First-principles data

With DFT (r2SCAN), we obtain for amorphous Co₃₈Fe₄₁P₂₁ (remark: a learned potential made the glass) a vibrational specific heat (harmonic, T = 500 K) of 0.464 J/g·K and a vibrational specific heat (harmonic, T = 600 K) of 0.470 J/g·K.
Calculations on MnF₂(100) [P4₂/mnm] on top of SrBiO₃(010) [P2₁/c] with r2SCAN+rVV10 yield a work of interfacial separation of 1.44 J/m², a minimum atom–atom distance between film and substrate of 1.95 Å and a dipole-induced potential shift at the interface of 0.833 eV.
Calculations on YMn₂Sn₂ (No. 139) with hybrid DFT (HSE06) (remark: not the ground state) yield a lowest zone-center optical phonon frequency (negative if imaginary) of 70.94 1/cm.
Calculations on NiMnF₆ (No. 148) with r2SCAN+U, Reuss's bound at 300 K yield a bulk modulus at 300 K (Reuss average, r2SCAN+U) of 30.4 GPa.
Calculations on Ce4O4S3 (Pbam) with DFT (r2SCAN) yield an average QTAIM atomic volume of Ce of 17.3 Å³, an average QTAIM atomic volume of O of 13.0 Å³ and an average QTAIM atomic volume of S of 26.2 Å³.
Calculations on Ca₂HfO₄ (No. 55) with DFT (r2SCAN) yield a hole Fröhlich polaron binding energy of 361 meV and an electron Fröhlich polaron binding energy of 175 meV.
With DFT (r2SCAN), we obtain for Fe₂Pt₅Al (No. 55) an electronic density of states at the Fermi level N(EF) of 0.44 per eV per atom.
With DFT (r2SCAN), we obtain for alpha-Ce (No. 225) a square root of the mean-square Fermi velocity of 0.37 ×10⁶ m/s, a logarithmic moment ωln of the Eliashberg function of 10 meV, an α²F(ω)/ω-weighted RMS phonon energy of 12 meV, a product λ⟨ω²⟩ of electron-phonon coupling strength and mean-square phonon energy of 34 meV², a median phonon energy weighted by α²F(ω)/ω of 10 meV and a maximum phonon energy of 18 meV.
Calculations on C16H12CuN8 (C2/c) with hybrid DFT (HSE06) yield a magnitude of the largest Cu magnetic moment within atomic spheres of 0.75 Bohr magnetons.
Calculations on C14H10N4O4 (P-1) with r2SCAN+rVV10 shifted to the HSE06 gap yield a real part of the refractive index at 589 nm with the electric field 30° off the a axis of 1.47, a 589 nm refractive index for polarization 28° off the c-axis of 1.83 and a n (λ = 589 nm, E at 32° to b) of 1.98.
Calculations on In₂AlAs₃ (No. 119) with HSE06 + SOC yield a Sa (undoped, 600 K) of -637 uV/K, a Sa (undoped, 900 K) of -422 uV/K, a Seebeck coefficient along c at zero doping and T = 600 K of -649 uV/K and a Seebeck coefficient along c at zero doping and T = 900 K of -415 uV/K.
With r2SCAN+rVV10, we obtain for SrRh₄Bi₁₂ (No. 204) a CIE L* of 82, a CIELAB a* of -1, a color parameter b* of 2 and a chroma C* of 2.
With DFT (r2SCAN), we obtain for Cu₅GaP (No. 123) a cell volume per atom of 12.7 Å³/atom.
Calculations on MgRuSbO₆ (No. 102) with DFT (r2SCAN) yield an energy above the hull (EAH) of 40 meV atom⁻¹, an E_coh per atom of 4.77 eV per atom, a density of 5.77 g/cc and a formation energy E_f calculated with spin–orbit coupling (SOC) of -1.697 eV per atom.
Calculations on Y₂PaRu₂ (No. 43) with linear response in r2SCAN yield an electron-phonon coupling constant λ of 1.06.
Calculations on negative charge carriers (e⁻) in Ba(SCN)₂ (No. 15) with r2SCAN + SOC yield a thermopower at 300 K for a doping level of 1e+18 cm⁻³ of -700 uV/K, a thermopower at 300 K for a doping level of 1e+19 cm⁻³ of -502 uV/K, a thermopower at 300 K for a doping level of 1e+20 cm⁻³ of -308 uV/K and a thermopower at 300 K for a doping level of 1e+21 cm⁻³ of -126 uV/K.
Calculations on Nb₃Ru₆MnFe₂ (No. 71) with DFT (PBEsol) yield a ΔHf of -0.07 eV per atom.
With DFT (r2SCAN), we obtain for the Sr₂RuIrO₆ (101̄1) surface (No. 148) (top layer half a plane of Ru, then O) a direction-averaged surface stress (tensile positive) of -1.8 N/m.
With GW (G₀W₀@PBEsol), we obtain for zinc-blende BeS (F-43m) (+2% biaxial strain in the (110) plane, other dimensions held) a calculated minimum vertical band gap of 6.680 eV.
Calculations on RbPb₂I₄Br (No. 140) with vdW-DF3-opt2 yield a cell volume per atom of 36.7 Å³/atom.
Calculations on Ge₂Sb₂Te₅(0001) [P3̄m1] covered by Nb₂GaC(0001) [P6₃/mmc] with r2SCAN+rVV10 with HSE06 band edges (remark: this method failed a lab check: a barrier's change between two metals on one substrate) yield an n-type Schottky barrier of 0.35 eV and a p-type Schottky barrier of -0.02 eV.
With PBE0, we obtain for fluorite-type CrO₂ a maximum site-projected spin moment of 2.276 Bohr magnetons.
With r2SCAN+rVV10, we obtain for Cu substituting for Si (site 2 of 3) in Fe11Si5 (Pm-3m) (1 in 10) (remark: doubtful: the cells may be in different spin or electronic states, so their differences needn't come from the stated change) a spin polarization near EF of -34.66 % and a net magnetic moment of the simulation cell (spin only) of 43.61 Bohr magnetons.
Calculations on a sheet of Mg2Ga2S5 (two layers, parallel, S over a deeper S) with rVV10 yield a binding energy per unit area between the two layers of 0.323 J/m².